Calculated properties

r2SCAN run on Hf3Zr3GeSb2 in No. 189 (remark: metallic, and in good metals electrons carry most of the heat) finished: bulk over shear modulus = 1.88, longitudinal sound speed = 4.74 km/s, transverse sound speed = 2.64 km/s, mean sound speed = 2.94 km/s, Debye temperature = 316 K, minimum lattice thermal conductivity = 0.72 W/(m K)
PBEsol run on VSn3S6Se2 in No. 5 finished: density of states within about 0.4 eV of the Fermi level = 0.380 states/eV per atom, spin polarisation near the Fermi level = 45.14 %, largest spin moment on one atom = 0.803 μB
HSE06 run on NiBi2F8 in No. 12 (remark: not the ground state; doubtful) finished: hole mass (harmonic mean over directions) = 5.129 m_e
r2SCAN run on Ni6RuPt in P4/mmm finished: magnetisation = 0.89 T, spin polarisation at Fermi level = -60 %
r2SCAN+rVV10 with HSE06 band edges run on BiAl2Se4 in No. 126, chlorine substituting for selenium, in the growth that favours it most finished: formation energy with Fermi level at valence band top (charge +1) = -0.80 eV, formation energy with Fermi level at valence band top (charge 0) = 1.29 eV, formation energy with Fermi level at valence band top (charge -1) = 3.55 eV
HISS run on Ti3VCN in No. 44 finished: theoretical band gap = 0.00 eV
SevenNet-l3i5 (machine-learned potential) run on Mg4ScAg3 in No. 229 (remark: doubtful: the cell and its end members may not have kept one structure) finished: energy of mixing from MgSc and MgAg in the Pm-3m structure = 99.68 meV/atom
r2SCAN+rVV10 run on a-Hf-Si-Ta-O (cation ratio Hf:Si:Ta = 63:27:10) (remark: a learned potential made the glass) finished: Cahill-Pohl minimum thermal conductivity at 300 K = 0.88 W/(m K), Cahill-Pohl minimum thermal conductivity at high temperature = 0.96 W/(m K), longitudinal speed of sound = 4.52 km/s, transverse speed of sound = 2.51 km/s
HSE06 run on BaAcGe3 in No. 70 finished: volume = 31.1 Å³ per atom
PBEsol run on RbScTe2 in No. 166 finished: lowest optical phonon at the zone centre (negative if imaginary) = 67.87 cm⁻¹
r2SCAN run on SrYIn2 in No. 123 finished: plasma frequency = 4.62 eV, rms Fermi velocity = 6.61 ×10⁵ m/s, resistivity times mean free path = 16.4 ×10⁻¹⁶ Ω m², lowest plasma frequency = 4.58 eV, highest plasma frequency = 4.63 eV, resistivity times mean free path along best axis = 15.9 ×10⁻¹⁶ Ω m²
r2SCAN+rVV10 run on Zr2Pd(100) surface in No. 140 finished: surface energy = 2.10 J/m²
r2SCAN run on MgSO4 in I41/amd finished: energy above hull = 73 meV/atom, cohesive energy = 4.72 eV/atom, density = 3.27 g/cm³ [measured: MgSO4 (phase not stated): cohesive energy 2708.1 kJ/mol, or 4.6779 eV per atom (298.15 K, atomisation enthalpy at 298 K), density 2.96 g/cm³]
r2SCAN run on La3RhZn in No. 69 finished: states at the Fermi level = 0.78 per eV per atom
r2SCAN run on V12CuGe3 in No. 47 (remark: metallic, and in good metals electrons carry most of the heat) finished: bulk over shear modulus = 2.07, longitudinal sound speed = 6.23 km/s, transverse sound speed = 3.38 km/s, mean sound speed = 3.77 km/s, Debye temperature = 474 K, minimum lattice thermal conductivity = 1.3 W/(m K)
r2SCAN run on Mg2Zn4Ga3 in No. 2 finished: shear modulus = 16.2 GPa, Young's modulus = 45.0 GPa, Poisson ratio = 0.39, density = 5.70 g/cm³, hydrostatic bulk modulus = 68.0 GPa, universal anisotropy index = 3.5
r2SCAN run on CaMg2N2 in No. 164 finished: shear modulus = 82 GPa, Young's modulus = 198 GPa
r2SCAN with spin–orbit coupling run on KAg2SbS4 in No. 121, mobile electrons (remark: The undoped crystal's own electrons and holes change the coefficient by 10 μV/K or more up to 10¹⁸ per cm³ at 900 K, and the second set's often at heavier doping and lower temperature too. Those values hang on the gap, and on giving electrons and holes the same relaxation time. r2SCAN usually makes a gap too narrow. HSE06 gives these bands a gap of 1.28 eV) finished: Seebeck coefficient at 900 K (doping 1e+18 per cm³) = -306 μV/K, Seebeck coefficient at 900 K (doping 1e+19 per cm³) = -279 μV/K, Seebeck coefficient at 900 K (doping 1e+20 per cm³) = -120 μV/K
r2SCAN+rVV10 run on Cr(110)/NbN(001) interface finished: work of separation = 2.87 J/m², work of adhesion (at most twice the metal's surface energy) = 2.87 J/m², contact angle = 95 degrees, spacing = 1.57 Å
r2SCAN+rVV10 with HSE06 band edges run on P-3m1 BaMg2Bi2(0001) on Fm-3m HfO2(111) finished: valence offset (film less substrate) = 4.85 eV, conduction offset (film less substrate) = -0.0144 eV
r2SCAN+rVV10 run on AgCu2SbTe4 in No. 121 finished: interband ε2 (0.5 eV) = 25, interband ε2 (0.75 eV) = 27, interband ε2 (1 eV) = 13, interband ε2 (1.25 eV) = 7.3, interband ε2 (1.5 eV) = 5.7, interband ε2 (2 eV) = 14
r2SCAN+rVV10 run on Ba2TeF2 in No. 139 finished: field gradient Vzz (Ba) = 5.22 ×10²¹ V/m², field gradient's asymmetry (Ba) = 0.00, quadrupole coupling size (Ba) = 29.8 MHz, highest NQR line (Ba) = 14.9 MHz, field gradient Vzz (Te) = 2.89 ×10²¹ V/m², field gradient's asymmetry (Te) = 0.00
HSE06 run on CdAlSbS in R3m, Cd vacancy (remark: further charges may be stable) finished: transition level above valence band (-1/-2) = 0.50 eV, transition level below conduction band (-1/-2) = 0.55 eV
revTPSS run on fcc YH2 finished: energy of formation = -0.82 eV per atom [measured: formation enthalpy -221.8 kJ/mol (cubic, 298 K)]